r²SCAN + spin-orbit coupling predicts that n-type carriers in lanthanum gold antimonide (La3Au3Sb4) [I-43d, No. 220] (remark: The undoped crystal's own electrons and holes change the coefficient by 10 μV/K or more up to 10¹⁸ per cm³ at 600 K and up to 10¹⁹ at 900 K, and the second set's often at heavier doping and lower temperature too. Those values hang on the gap, and on giving electrons and holes the same relaxation time. r2SCAN usually makes a gap too narrow. HSE06 gives these bands a gap of 0.77 eV) has a maximum S²σ/τ at 300 K for abs(S) ≥ 100 μV/K of 12 ×10¹⁰ W/(m K² s).
r²SCAN + spin-orbit coupling predicts that holes in Be2Ge2As3P [C2] (remark: The undoped crystal's own electrons and holes change the coefficient by 10 μV/K or more up to 10¹⁸ per cm³ at 900 K, and the second set's often at heavier doping and lower temperature too. Those values hang on the gap, and on giving electrons and holes the same relaxation time. r2SCAN usually makes a gap too narrow. HSE06 gives these bands a gap of 1.24 eV) has a maximum S²σ/τ at 300 K for abs(S) ≥ 100 μV/K of 7.2 ×10¹⁰ W/(m K² s) and a maximum S²σ/τ at 600 K for abs(S) ≥ 100 μV/K of 30 ×10¹⁰ W/(m K² s).
HSE06 + spin-orbit coupling predicts that n-type carriers in ordered CuGa0.5Al0.5O2 [P-3m1, No. 164] has a highest power factor normalised by the relaxation time at 300 K of 3.1 ×10¹⁰ W/(m K² s), a highest power factor normalised by the relaxation time at 600 K of 8.3 ×10¹⁰ W/(m K² s) and a highest power factor normalised by the relaxation time at 900 K of 14 ×10¹⁰ W/(m K² s).
r²SCAN + spin-orbit coupling gives p-type conduction in Ag5(PO4)Se [P4/nmm, No. 129] (remark: The undoped crystal's own electrons and holes change the coefficient by 10 μV/K or more up to 10¹⁸ per cm³ at 600 K and up to 10¹⁹ at 900 K, and the second set's often at heavier doping and lower temperature too. Those values hang on the gap, and on giving electrons and holes the same relaxation time. r2SCAN usually makes a gap too narrow. HSE06 gives these bands a gap of 1.34 eV) a highest power factor normalised by the relaxation time at 300 K of 15 ×10¹⁰ W/(m K² s), a highest power factor normalised by the relaxation time at 600 K of 41 ×10¹⁰ W/(m K² s) and a highest power factor normalised by the relaxation time at 900 K of 61 ×10¹⁰ W/(m K² s).
HSE06 + spin-orbit coupling gives p-type conduction in Zn2AlO2N [Cmc21, No. 36] a maximum S²σ/τ at 300 K for abs(S) ≥ 100 μV/K of 8.0 ×10¹⁰ W/(m K² s).
HSE06 + spin-orbit coupling predicts that n-type carriers in gold sulfide (Au2S) [Pn-3m, No. 224] has a maximum S²σ/τ at 600 K for abs(S) ≥ 100 μV/K of 35 ×10¹⁰ W/(m K² s).
r²SCAN + spin-orbit coupling gives p-type conduction in SrGaGeH [P3m1, No. 156] (remark: The undoped crystal's own electrons and holes change the coefficient by 10 μV/K or more up to 10¹⁸ per cm³ at 900 K, and the second set's often at heavier doping and lower temperature too. Those values hang on the gap, and on giving electrons and holes the same relaxation time. r2SCAN usually makes a gap too narrow. HSE06 gives these bands a gap of 0.97 eV) a maximum S²σ/τ at 300 K for abs(S) ≥ 100 μV/K of 4.7 ×10¹⁰ W/(m K² s), a maximum S²σ/τ at 600 K for abs(S) ≥ 100 μV/K of 22 ×10¹⁰ W/(m K² s) and a maximum S²σ/τ at 900 K for abs(S) ≥ 100 μV/K of 46 ×10¹⁰ W/(m K² s).
r²SCAN + spin-orbit coupling gives electrons in CaIn2F8 [C2/m] a highest power factor normalised by the relaxation time at 300 K of 3.2 ×10¹⁰ W/(m K² s), a highest power factor normalised by the relaxation time at 600 K of 8.8 ×10¹⁰ W/(m K² s) and a highest power factor normalised by the relaxation time at 900 K of 16 ×10¹⁰ W/(m K² s).
r²SCAN + spin-orbit coupling predicts that n-type carriers in tantalum vanadium oxide (TaVO5) [Pnma, No. 62] has a maximum S²σ/τ at 300 K for abs(S) ≥ 100 μV/K of 4.6 ×10¹⁰ W/(m K² s).
r²SCAN + spin-orbit coupling predicts that p-type conduction in gallium rhodium fluoride (GaRhF6) [R-3, No. 148] (remark: The holes are so heavy that they may hop rather than move in bands, which the calculation assumes) has a highest power factor normalised by the relaxation time at 300 K of 5.6 ×10¹⁰ W/(m K² s), a highest power factor normalised by the relaxation time at 600 K of 3.6 ×10¹⁰ W/(m K² s) and a highest power factor normalised by the relaxation time at 900 K of 3.2 ×10¹⁰ W/(m K² s).
HSE06 + spin-orbit coupling gives electrons in In2GaAs3 [I-4m2] a highest power factor normalised by the relaxation time at 300 K of 0.71 ×10¹⁰ W/(m K² s), a highest power factor normalised by the relaxation time at 600 K of 2.0 ×10¹⁰ W/(m K² s) and a highest power factor normalised by the relaxation time at 900 K of 4.0 ×10¹⁰ W/(m K² s).
r²SCAN + spin-orbit coupling gives p-type conduction in rubidium mercury palladium chloride (Rb2Hg2PdCl8) [C2/m, No. 12] (remark: The holes are so heavy that they may hop rather than move in bands, which the calculation assumes) a highest power factor normalised by the relaxation time at 300 K of 2.5 ×10¹⁰ W/(m K² s), a highest power factor normalised by the relaxation time at 600 K of 1.5 ×10¹⁰ W/(m K² s) and a highest power factor normalised by the relaxation time at 900 K of 1.2 ×10¹⁰ W/(m K² s).
r²SCAN + spin-orbit coupling predicts that p-type conduction in magnesium niobium oxide (MgNb4O10) [P1, No. 1] (remark: The undoped crystal's own electrons and holes change the coefficient by 10 μV/K or more up to 10¹⁹ per cm³ at 600 K and up to 10²⁰ at 900 K, and the second set's often at heavier doping and lower temperature too. Those values, of which some even have their sign reversed, hang on the gap, and on giving electrons and holes the same relaxation time. r2SCAN usually makes a gap too narrow. HSE06 gives these bands a gap of 1.26 eV) has a highest power factor normalised by the relaxation time at 300 K of 16 ×10¹⁰ W/(m K² s), a highest power factor normalised by the relaxation time at 600 K of 22 ×10¹⁰ W/(m K² s) and a highest power factor normalised by the relaxation time at 900 K of 20 ×10¹⁰ W/(m K² s).
r²SCAN + spin-orbit coupling predicts that p-type conduction in yttrium phosphide (YP7) [P21/c, No. 14] (remark: The undoped crystal's own electrons and holes change the coefficient by 10 μV/K or more up to 10¹⁸ per cm³ at 600 K and up to 10¹⁹ at 900 K, and the second set's often at heavier doping and lower temperature too. Those values, of which some even have their sign reversed, hang on the gap, and on giving electrons and holes the same relaxation time. r2SCAN usually makes a gap too narrow. HSE06 gives these bands a gap of 1.14 eV) has a highest power factor normalised by the relaxation time at 300 K of 13 ×10¹⁰ W/(m K² s), a highest power factor normalised by the relaxation time at 600 K of 22 ×10¹⁰ W/(m K² s) and a highest power factor normalised by the relaxation time at 900 K of 27 ×10¹⁰ W/(m K² s).
HSE06 + spin-orbit coupling predicts that p-type conduction in strontium silver scandium sulfide (SrAgScS3) [P21/m, No. 11] has a highest power factor normalised by the relaxation time at 300 K of 6.6 ×10¹⁰ W/(m K² s), a highest power factor normalised by the relaxation time at 600 K of 14 ×10¹⁰ W/(m K² s) and a highest power factor normalised by the relaxation time at 900 K of 19 ×10¹⁰ W/(m K² s).
HSE06 + spin-orbit coupling predicts that n-type carriers in GeIr2Se5 [P2/m, No. 10] has a highest power factor normalised by the relaxation time at 300 K of 5.0 ×10¹⁰ W/(m K² s), a highest power factor normalised by the relaxation time at 600 K of 11 ×10¹⁰ W/(m K² s) and a highest power factor normalised by the relaxation time at 900 K of 18 ×10¹⁰ W/(m K² s).
HSE06 + spin-orbit coupling predicts that n-type carriers in 1T-SnSeS has a highest power factor normalised by the relaxation time at 300 K of 19 ×10¹⁰ W/(m K² s), a highest power factor normalised by the relaxation time at 600 K of 46 ×10¹⁰ W/(m K² s) and a highest power factor normalised by the relaxation time at 900 K of 75 ×10¹⁰ W/(m K² s).
r²SCAN + spin-orbit coupling predicts that p-type conduction in InAsS [P21/m, No. 11] (remark: The undoped crystal's own electrons and holes change the coefficient by 10 μV/K or more up to 10²⁰ per cm³ at 300 K, up to 10²⁰ at 600 K and up to 10²⁰ at 900 K, and the second set's often at heavier doping and lower temperature too. Those values, of which some even have their sign reversed, hang on the overlap, and on giving electrons and holes the same relaxation time. r2SCAN can close a real gap. HSE06 gives these bands no gap) has a highest power factor normalised by the relaxation time at 300 K of 3.0 ×10¹⁰ W/(m K² s), a highest power factor normalised by the relaxation time at 600 K of 9.3 ×10¹⁰ W/(m K² s) and a highest power factor normalised by the relaxation time at 900 K of 17 ×10¹⁰ W/(m K² s).
r²SCAN + spin-orbit coupling predicts that p-type conduction in rhodium tungsten oxide (Rh2WO6) [P42/mnm, No. 136] (remark: The undoped crystal's own electrons and holes change the coefficient by 10 μV/K or more up to 10²⁰ per cm³ at 300 K, up to 10²¹ at 600 K and up to 10²¹ at 900 K, and the second set's often at heavier doping and lower temperature too. Those values, of which some even have their sign reversed, hang on the gap, and on giving electrons and holes the same relaxation time. r2SCAN usually makes a gap too narrow. HSE06 gives these bands a gap of 1.21 eV) has a highest power factor normalised by the relaxation time at 300 K of 24 ×10¹⁰ W/(m K² s), a highest power factor normalised by the relaxation time at 600 K of 27 ×10¹⁰ W/(m K² s) and a highest power factor normalised by the relaxation time at 900 K of 11 ×10¹⁰ W/(m K² s).
r²SCAN + spin-orbit coupling predicts that p-type conduction in hexagonal WSi2 [P6222, No. 180] (remark: The undoped crystal's own electrons and holes change the coefficient by 10 μV/K or more up to 10¹⁹ per cm³ at 300 K, up to 10²⁰ at 600 K and up to 10²⁰ at 900 K, and the second set's often at heavier doping and lower temperature too. Those values, of which some even have their sign reversed, hang on the gap, and on giving electrons and holes the same relaxation time. HSE06 gives these bands a gap of 0.41 eV) has a highest power factor normalised by the relaxation time at 300 K of 9.7 ×10¹⁰ W/(m K² s), a highest power factor normalised by the relaxation time at 600 K of 35 ×10¹⁰ W/(m K² s) and a highest power factor normalised by the relaxation time at 900 K of 64 ×10¹⁰ W/(m K² s).
r²SCAN + spin-orbit coupling predicts that n-type carriers in cadmium beryllium sulfide (CdBeS2) [Pmc21, No. 26] has a maximum S²σ/τ at 900 K for abs(S) ≥ 100 μV/K of 9.9 ×10¹⁰ W/(m K² s).
r²SCAN + spin-orbit coupling gives p-type conduction in AgCuZnGeTe4 [I-4, No. 82] (remark: The undoped crystal's own electrons and holes change the coefficient by 10 μV/K or more up to 10²⁰ per cm³ at 300 K, up to 10²⁰ at 600 K and up to 10²⁰ at 900 K, and the second set's often at heavier doping and lower temperature too. Those values, of which some even have their sign reversed, hang on the overlap, and on giving electrons and holes the same relaxation time. r2SCAN can close a real gap. HSE06 gives these bands a gap of 0.19 eV) a highest power factor normalised by the relaxation time at 300 K of 5.1 ×10¹⁰ W/(m K² s), a highest power factor normalised by the relaxation time at 600 K of 20 ×10¹⁰ W/(m K² s) and a highest power factor normalised by the relaxation time at 900 K of 37 ×10¹⁰ W/(m K² s).
HSE06 + spin-orbit coupling gives p-type conduction in Ba2Si3O8 [P21/c, No. 14] (remark: The holes are so heavy that they may hop rather than move in bands, which the calculation assumes) a highest power factor normalised by the relaxation time at 300 K of 0.93 ×10¹⁰ W/(m K² s), a highest power factor normalised by the relaxation time at 600 K of 1.2 ×10¹⁰ W/(m K² s) and a highest power factor normalised by the relaxation time at 900 K of 1.4 ×10¹⁰ W/(m K² s).
HSE06 + spin-orbit coupling predicts that n-type carriers in aluminum oxide (Al2O3) [C2/m, No. 12] has a highest power factor normalised by the relaxation time at 300 K of 2.7 ×10¹⁰ W/(m K² s), a highest power factor normalised by the relaxation time at 600 K of 7.6 ×10¹⁰ W/(m K² s) and a highest power factor normalised by the relaxation time at 900 K of 14 ×10¹⁰ W/(m K² s).